Simulation summary

VPt3Se6Te2 (P3m1)
functional: r²SCAN+D3(BJ)
cell volume (Z = 1): 261.0 Å³